I-42d CuAlTe2(110)/I-42d CdSnP2(110) interface | r2SCAN+rVV10 with dielectric-dependent hybrid r2SCAN band edges (remark: not checked against measurements) | valence band offset of CuAlTe2 with respect to CdSnP2 0.31 eV | conduction band offset of CuAlTe2 with respect to CdSnP2 1.26 eV
R-3 ZnPtF6(01-12)/P41212 SiO2(101) interface | r2SCAN+rVV10 with HSE06 band edges | valence band offset of ZnPtF6 with respect to SiO2 0.133 eV | conduction band offset of ZnPtF6 with respect to SiO2 -3.15 eV
P63/mmc MoTe2(0001) on R-3 ZnPdF6(0001) | r2SCAN+rVV10 with HSE06 band edges | valence band offset of MoTe2 with respect to ZnPdF6 2.77 eV | conduction band offset of MoTe2 with respect to ZnPdF6 0.08 eV
F-43m CdS(110) on R-3m RbTmO2(0001) | r2SCAN+rVV10 with HSE06 band edges (remark: 4f levels left out) | valence band offset of CdS with respect to RbTmO2 -1.51 eV | conduction band offset of CdS with respect to RbTmO2 -4.52 eV
R-3m Ba2NF(01-12)/P63mc BeO(10-10) interface | r2SCAN+rVV10 with HSE06 band edges | valence band offset of Ba2NF with respect to BeO 6.42 eV | conduction band offset of Ba2NF with respect to BeO -1.33 eV
P-4m2 AlInAs2(001) [zincblende (100)]/I-42d ZnSnP2(100) interface, lattice match 3 | r2SCAN+rVV10 with HSE06 band edges (remark: not checked against measurements) | valence band offset of AlInAs2 with respect to ZnSnP2 0.15 eV | conduction band offset of AlInAs2 with respect to ZnSnP2 -0.17 eV
Fd-3m Si(111)/C2/c MgGeO3(11-1) interface | r2SCAN+rVV10 with HSE06 band edges | valence band offset of Si with respect to MgGeO3 3.39 eV | conduction band offset of Si with respect to MgGeO3 -0.08 eV
F-43m AlAs(111)B/R-3m Bi2Se3(0001) interface, lattice match 2 | r2SCAN+rVV10 with HSE06 band edges | valence band offset of AlAs with respect to Bi2Se3 -0.618 eV | conduction band offset of AlAs with respect to Bi2Se3 1.14 eV
Fm-3m Rb2TeCl6(100)/P42/mcm AgTaF6(001) interface | r2SCAN+rVV10 with HSE06 band edges | valence band offset of Rb2TeCl6 with respect to AgTaF6 1.67 eV | conduction band offset of Rb2TeCl6 with respect to AgTaF6 -0.452 eV
I-4 ZnGa2Te4(100)/Fm-3m GeTe(100) interface | r2SCAN+rVV10 with HSE06 band edges | valence band offset of ZnGa2Te4 with respect to GeTe -0.43 eV | conduction band offset of ZnGa2Te4 with respect to GeTe 0.83 eV
P-3m1 MgAl2C2(10-11) on I-42d CuGaS2(101) | r2SCAN+rVV10 with HSE06 band edges | valence band offset of MgAl2C2 with respect to CuGaS2 1.27 eV | conduction band offset of MgAl2C2 with respect to CuGaS2 1.62 eV
Cmcm CaPtO3(010) on R3m MoS2(0001) | r2SCAN+rVV10 with HSE06 band edges | valence band offset of CaPtO3 with respect to MoS2 0.08 eV | conduction band offset of CaPtO3 with respect to MoS2 1.78 eV